Computed values

In the lab, Ir3Si5 (P21/c) shows a band gap of 1.2 eV (direct, optical). At the hybrid DFT (HSE06) level, Ir3Si5 in P2_1/c shows a computed least direct gap of 1.52 eV and a computed band gap with spin-orbit coupling of 1.43 eV.
According to GW (G₀W₀@r²SCAN), Ca2BiO2(AsO4) in Cmc2_1 has a computed least direct gap of 5.44 eV, a quasiparticle weight at valence top of 0.79, a quasiparticle weight at conduction bottom of 0.84, a computed band gap with spin-orbit coupling of 5.04 eV and a computed least direct gap with spin-orbit coupling of 5.05 eV.
At the hybrid DFT (HSE06) level, Mg3In2GaAs3Se3 in Pmn2_1 shows a computed least direct gap of 1.05 eV, a density of 4.35 g/cm³ and an energy above competing phases of 28 meV/atom.
At the hybrid DFT (HSE06) level, rocksalt barium monotelluride shows a computed least direct gap of 2.75 eV.
At the hybrid DFT (HSE06) level, Fe5O4S in P63/mmc shows a computed least direct gap of 1.98 eV.
At the hybrid DFT (HSE06) level, LiCd2GaS4 in I-42m shows a computed least direct gap of 3.07 eV and a computed band gap with spin-orbit coupling of 3.05 eV.
At the hybrid DFT (HSE06) level, Fr2RbYbF6 in Fm-3m shows a computed least direct gap of 6.79 eV.
At the hybrid DFT (HSE06) level, Rb2AgAuCl6 in I4/mmm shows a computed least direct gap of 0.98 eV, a computed band gap with spin-orbit coupling of 0.88 eV and a computed least direct gap with spin-orbit coupling of 1.03 eV.